First-principles data

Crystal  Space group  Method  Remark  Result
ThP2O7  P21/m  r2SCAN+rVV10  -  conventional cell volume 336.2 Å³; number of atoms in the cell 20; volume per atom 16.81 Å³
CdZn2SeTe2  Imm2, No. 44  Stillinger-Weber (force field)  -  conventional cell volume 337.6 Å³; number of atoms in the cell 12
YCoC2  Amm2, No. 38  r2SCAN  -  conventional cell volume (8 atoms) 95.44 Å³
thortveitite (Sc2Si2O7)  C2/m, No. 12  MACE-MPA-0 (machine-learned potential)  -  conventional cell volume 261.1 Å³; number of atoms in the cell 22
K4ZnAs2  R-3m, No. 166  PBEsol  -  conventional cell volume (hexagonal axes) 748.5 Å³; number of atoms in the cell 21
wurtzite CdS  -  LAK  -  conventional cell volume (4 atoms) 106.0 Å³
Li2HgSiS3Te  Cm  HSE06  -  conventional cell volume (Z = 2) 365.0 Å³
Ca3CdO4  R-3m  PBEsol  -  conventional cell volume (hexagonal axes) 644.6 Å³; number of formula units Z 6
AuSbSn  R-3m  r2SCAN  doubtful: it relaxed to a cell whose proportions differ from the given one's by over 8%  conventional cell volume (hexagonal axes) 488.4 Å³; number of formula units Z 6; volume per atom 27.13 Å³
TiNiCuAl  P63mc, No. 186  r2SCAN  -  conventional cell volume (8 atoms) 107.5 Å³
InTi6O4N4  P21/m  r2SCAN  -  conventional cell volume (Z = 2) 370.5 Å³; volume per atom 12.35 Å³
PrRh2Si2  I4/mmm, No. 139  r2SCAN  -  conventional cell volume 171.8 Å³; number of formula units Z 2
YCuSn  P63mc, No. 186  r2SCAN-L  -  conventional cell volume 129.6 Å³; number of formula units Z 2
C54 TiSi2  -  r2SCAN  -  conventional cell volume 335.4 Å³; number of atoms in the cell 24; volume per atom 13.97 Å³
Ga3BAs4  P-43m, No. 215  TPSS  -  conventional cell volume 165.1 Å³; number of atoms in the cell 8
W2Mo  Cmcm, No. 63  PET-MAD-S 1.6 (machine-learned potential)  -  conventional cell volume 190.8 Å³; number of atoms in the cell 12
RbTl2Bi  Fm-3m, No. 225  PBE  -  conventional cell volume 570.1 Å³; number of formula units Z 4; volume per atom 35.63 Å³
AgCu2O4  P21/c  r2SCAN  -  conventional cell volume (Z = 2) 160.0 Å³; volume per atom 11.43 Å³
Ge2TeSe  Pm, No. 6  PET-OMAD-S (machine-learned potential)  -  conventional cell volume 98.62 Å³; number of formula units Z 1; volume per atom 24.65 Å³
half-Heusler DyNiSb  -  PBEsol  -  conventional cell volume 246.0 Å³; number of formula units Z 4; volume per atom 20.50 Å³
TaFeNi2  P4/mmm, No. 123  EAM (force field)  -  conventional cell volume 48.12 Å³; number of formula units Z 1
ScBe3As3  P63/mmc, No. 194  r2SCAN  -  conventional cell volume (Z = 2) 232.5 Å³
stishovite (SiO2)  P42/mnm  SevenNet-0 (machine-learned potential)  -  conventional cell volume 48.20 Å³; number of atoms in the cell 6
Ca2ScNbO6  R3  LDA  -  conventional cell volume (hexagonal axes, 30 atoms) 358.5 Å³; volume per atom 11.95 Å³
B2Al4AsPSb4  P3m1  PBE  -  conventional cell volume 282.8 Å³; number of atoms in the cell 12
NiPd3In8  Pm-3m, No. 221  PBEsol  -  conventional cell volume 250.2 Å³; number of formula units Z 1
TiPdSi2  Pmc21  PET-OMat-S (machine-learned potential)  -  conventional cell volume (8 atoms) 119.6 Å³; volume per atom 14.95 Å³
SrMg3O4  Pm-3m, No. 221  PBEsol+D3(BJ)  -  conventional cell volume 93.76 Å³; number of atoms in the cell 8; volume per atom 11.72 Å³
C4H5N3Se  P-1, No. 2  r2SCAN+D3(BJ)  -  conventional cell volume (26 atoms) 282.0 Å³
K24Al2Si2Sb6P6Te  P-3, No. 147  r2SCAN  -  conventional cell volume 1490 Å³; number of atoms in the cell 41; volume per atom 36.34 Å³
CaAgS2  P4/mmm, No. 123  r2SCAN-L  -  conventional cell volume (Z = 1) 82.92 Å³
NbMoS2Se2  P3m1  GFN1-xTB (tight binding)  -  conventional cell volume 105.9 Å³; number of atoms in the cell 6; volume per atom 17.64 Å³